Ta6Ru5Rh [C2/m] / DFT (r2SCAN) / distance to the convex hull: 16 meV/atom / crystal binding energy relative to isolated atoms: 7.48 eV atom⁻¹ / total density of states (TDOS) at E_F: 0.49 per eV per atom / γ_band: 13.8 mJ/(mol K²) / theoretical density: 14.89 g/cc / DFT+SOC formation energy: -0.436 eV atom⁻¹
BiPt2O4 [I41/a] / DFT (r2SCAN) / distance to the convex hull: 0.0 meV/atom / crystal binding energy relative to isolated atoms: 4.44 eV atom⁻¹ / total density of states (TDOS) at E_F: 0.31 per eV per atom / γ_band: 5.18 mJ/(mol K²) / theoretical density: 12.34 g/cc / DFT+SOC formation energy: -0.804 eV atom⁻¹
HfTi6Sn [Amm2] / DFT (r2SCAN) / distance to the convex hull: 74 meV/atom / crystal binding energy relative to isolated atoms: 4.82 eV atom⁻¹ / total density of states (TDOS) at E_F: 0.75 per eV per atom / γ_band: 14.08 mJ/(mol K²) / theoretical density: 6.57 g/cc / DFT+SOC formation energy: -0.106 eV atom⁻¹
CuAu3Zn2 [Cmmm] / DFT (r2SCAN) / distance to the convex hull: 6 meV/atom / crystal binding energy relative to isolated atoms: 3.02 eV atom⁻¹ / total density of states (TDOS) at E_F: 0.26 per eV per atom / γ_band: 3.66 mJ/(mol K²) / theoretical density: 14.29 g/cc / DFT+SOC formation energy: -0.180 eV atom⁻¹
Sc3Ir2Zn [Cmmm] / DFT (r2SCAN) / distance to the convex hull: 11 meV/atom / crystal binding energy relative to isolated atoms: 5.53 eV atom⁻¹ / total density of states (TDOS) at E_F: 0.52 per eV per atom / γ_band: 7.32 mJ/(mol K²) / theoretical density: 9.48 g/cc / DFT+SOC formation energy: -0.887 eV atom⁻¹
MgIn2 [Cmcm] / DFT (r2SCAN) / distance to the convex hull: 55 meV/atom / crystal binding energy relative to isolated atoms: 2.22 eV atom⁻¹ / total density of states (TDOS) at E_F: 0.40 per eV per atom / γ_band: 2.79 mJ/(mol K²) / theoretical density: 5.75 g/cc
YNi4Rh2 [I4/mmm] / DFT (r2SCAN) / distance to the convex hull: 94 meV/atom / crystal binding energy relative to isolated atoms: 5.04 eV atom⁻¹ / total density of states (TDOS) at E_F: 0.79 per eV per atom / γ_band: 13.09 mJ/(mol K²) / theoretical density: 9.18 g/cc
Chevrel-phase CuMo3S4 [P-1] / DFT (r2SCAN) / distance to the convex hull: 24 meV/atom / crystal binding energy relative to isolated atoms: 4.78 eV atom⁻¹ / total density of states (TDOS) at E_F: 0.61 per eV per atom / γ_band: 11.44 mJ/(mol K²) / theoretical density: 5.82 g/cc; vs lab value: CuMo3S4 (rhombohedral Chevrel phase, R-3): density = 5.82 g/cm³